[r²SCAN+rVV10 with HSE06 band edges] TiAl(101)/YAlO3(001): electron barrier height = 3.14 eV